LAK predicts that NbPd₃ (space group P6₃/mmc) has a cell volume of 130.5 Å³, a number of formula units Z of 2 and a volume per atom of 16.31 Å³.
HSE06 gives Co3Pt3Ni2 (space group Fmmm) a volume of the unit cell (Z = 4) of 430.5 Å³ and a volume per atom of 13.45 Å³.
r2SCAN predicts that CaSc₂Zn₆ (space group P6/mmm) has a volume of the unit cell of 163.0 Å³ and a number of atoms in the cell of 9.
PET-OMat-S (machine-learned potential) predicts that Cd3SnS2Se2 (space group Pmm2) has a cell volume V (8 atoms) of 185.8 Å³ and a volume per atom of 23.23 Å³.
r2SCAN predicts that BaSrLuBiO6 (space group Pc) has a conventional cell volume of 300.6 Å³ and a number of atoms in the cell of 20.
r2SCAN+rVV10 predicts that CaIrO3-type NaNiF₃ has a cell volume V of 215.6 Å³ and a number of formula units Z of 4.
r2SCAN gives LaScHfO₅ (space group Pbam) a cell volume (32 atoms) of 441.3 Å³.
r2SCAN predicts that LaRuSiN (space group P4/nmm) has a unit-cell volume (8 atoms) of 133.0 Å³.